[BEEF-vdW] Sc4FePt (P4/mmm): unit-cell volume = 119.1 Å³, number of formula units Z = 1
[r²SCAN+SOC] TaNb2Mo3 intermetallic (P2/m, #10): cell volume V = 99.94 Å³, number of atoms in the cell = 6
[PET-OMat-S (machine-learned potential)] rock-salt magnesium monosulfide (Fm-3m, #225): unit-cell volume (8 atoms) = 142.7 Å³, volume per atom = 17.84 Å³
[DFT-PBEsol] Au4CuIn intermetallic (Cmmm, #65): unit-cell volume = 201.7 Å³, number of atoms in the cell = 12, volume per atom = 16.81 Å³